With r²SCAN+U, we obtain for Ba₂SrY₂Cu₂PtO₁₀ (C2/m) a magnitude of e²qQ/h at the Cu site of 43.9 MHz and a highest Cu NQR frequency of 22.0 MHz.

Calculations on CoInSn4 (P4/mmm) with PBEsol yield an unscreened plasma energy averaged over polarisation directions of 4.817 eV, a Drude plasma frequency for light polarized in the basal plane of 4.888 eV, a ħω_p,c of 4.674 eV, a ⟨ρλ⟩ (orientational average) of 13.20 10⁻¹⁶ Ω m², a ρ_0λ within the basal plane of 13.59 10⁻¹⁶ Ω m² and a product of resistivity and electron mean free path along the c direction of 12.50 10⁻¹⁶ Ω m².

With r2SCAN, we obtain for HfZrTiIr (Imm2) a magnitude of e²qQ/h at the Zr site of 38.4 MHz, a highest Zr NQR frequency of 11.5 MHz, an electric field gradient V_zz at Ti of 2.66 ×10²¹ V/m², an EFG asymmetry parameter η at the Ti site of 0.56, a magnitude of e²qQ/h at the Ti site of 15.9 MHz and a highest Ti NQR frequency of 3.29 MHz.

Calculations on K₃Na₂InO₄ (P2₁/c) with r2SCAN yield a ∂E_g/∂p of 67.7 meV/GPa, a theoretical band gap volume deformation potential of -3.01 eV, a theoretical logarithmic volume derivative of the minimum direct bandgap of -3.08 eV and a K of 44.4 GPa.

Calculations on CuFe2F8·2H2O (C2/c) with r²SCAN+U and HSE06 yield a strongest IR peak position of 3452 cm⁻¹, an intensity of the strongest infrared line of 2117 km/mol, an infrared intensity sum of 10100 km/mol and an ω_LO,max of 3589 cm⁻¹.

Calculations on Co₃Al₃Si₄ (Im3̄m) with r2SCAN yield a density of electronic states at ε_F of 0.27 per eV per atom.

Calculations on Y2HgO4 (C2/m) with HSE06 yield a theoretical minimum direct band gap of 3.82 eV and a theoretical band gap with SOC of 3.73 eV.

With r²SCAN with HSE06 band edges, we obtain for substitutional W on the Ta site (WTa) in Ta₂Ni₃S₈ (Pbam) (remark: further charges may be stable) a (+/0) donor level above the valence band of 0.97 eV and a (+/0) donor level below the conduction band of 0.11 eV.

Calculations on the (0001) surface of Nb2SiSe2 (P63/mmc) with r2SCAN yield an E_surf of 0.06 J/m2.

Calculations on Li₄TiO₄ (lithium orthotitanate) (Cmcm) with r2SCAN yield an energy above the convex hull of 0.0 meV/atom, an atomization energy per atom of 5.07 eV per atom and a D_calc of 2.61 g/cc.

Calculations on LuZrBi (P4/nmm) with PBEsol yield a V/N of 24.8 Å3/atom.

Calculations on BaCu₂Se₃ (P2₁/m) with r2SCAN yield an ω_p of 3.67 eV, a v_F,rms of 7.09 ×10⁵ m/s, a ρ_0λ product of 26.5 ×10⁻¹⁶ Ω m², a ħω_p,min of 0.52 eV, a largest principal plasma frequency of 5.45 eV and a figure of merit ρλ along the optimal transport axis of 12.1 ×10⁻¹⁶ Ω m².